Calculated properties

r²SCAN predicts that FeAsO4 [P3121, trigonal] has a volume of the unit cell (18 atoms) of 266.2 Å³ and a volume per atom of 14.79 Å³. GGA-PBEsol predicts that MnCo5Sb [P4/mmm, tetragonal] has a cell volume V of 84.97 Å³ and a number of atoms in the cell of 7. PET-OMAD-S (machine-learned potential) gives L12 Pt3Sc a unit cell volume of 61.65 Å³ and a number of formula units Z of 1. r²SCAN predicts that Zr2RhAl [Amm2] has a unit cell volume (Z = 2) of 151.7 Å³. r²SCAN predicts that NbNi5Cu2 [I4/mmm, tetragonal] has a cell volume V of 183.7 Å³, a number of formula units Z of 2 and a volume per atom of 11.48 Å³. MACE-MPA-0 (machine-learned potential) predicts that Sr2SbVO6 [P4/mmm, tetragonal] has a unit-cell volume (Z = 1) of 131.6 Å³. GGA-PBEsol gives Fe2S3N [Cc, monoclinic] a unit cell volume (24 atoms) of 273.6 Å³. GGA-PBE gives bcc Cs a volume of the conventional unit cell of 233.4 Å³ and a number of atoms in the cell of 2. GGA-PBEsol gives Ti3NbSi2Ge2 [Pmmm, orthorhombic] a cell volume V of 121.7 Å³ and a number of atoms in the cell of 8. r2SCAN+rVV10 predicts that Rb2PdSe3S3 [Pm, monoclinic] has a unit cell volume (18 atoms) of 490.9 Å³ and a volume per atom of 27.27 Å³. LDA predicts that WSnMo2Te8 [P3m1, trigonal] has a cell volume V (12 atoms) of 305.0 Å³. r2SCAN+rVV10 gives BaMgP [P4/nmm] a unit cell volume of 185.0 Å³, a number of atoms in the cell of 6 and a volume per atom of 30.83 Å³. MACE-MPA-0 (machine-learned potential) predicts that Fe2Co5PtNi4 [P-1, triclinic] has a unit cell volume of 139.1 Å³ and a number of atoms in the cell of 12. r²SCAN predicts that Na9Be3B10O21(BO3) [R3, rhombohedral] has a cell volume (hexagonal axes) of 1623 Å³ and a number of atoms in the cell of 141. BEEF-vdW predicts that Li4CuNCl2 [Immm, orthorhombic] has a unit cell volume (Z = 2) of 254.6 Å³. r²SCAN predicts that Ti4Ta2Sn3C4 [P63/mmc, hexagonal] has a unit-cell volume (Z = 2) of 376.5 Å³. r2SCAN+U predicts that Tb2Ru2O7 pyrochlore has a unit cell volume of 1057 Å³, a number of formula units Z of 8 and a volume per atom of 12.01 Å³. r2SCAN+rVV10 predicts that MoPd3Si5 [P3m1, trigonal] has a unit cell volume of 144.2 Å³ and a number of formula units Z of 1. r2SCAN+rVV10 predicts that Al2WN4 [I-4] has a conventional cell volume of 177.4 Å³, a number of formula units Z of 2 and a volume per atom of 12.67 Å³. GGA-PBEsol gives rhombohedral GeSe [R3m] a volume of the unit cell (hexagonal axes, 6 atoms) of 131.4 Å³ and a volume per atom of 21.90 Å³. EAM (force field) predicts that Ta5Pd2 [I4/mmm, tetragonal] has a cell volume (14 atoms) of 245.3 Å³. LDA gives GeSSe [P3m1, trigonal] a cell volume (Z = 1) of 60.61 Å³. MACE-MPA-0 (machine-learned potential) predicts that Co4HfTaGe4 [Cmmm, orthorhombic] has a volume of the unit cell of 283.0 Å³ and a number of formula units Z of 2. r²SCAN predicts that Hf3Ti2Sn [Cmmm, orthorhombic] has a unit-cell volume (12 atoms) of 246.0 Å³ and a volume per atom of 20.50 Å³.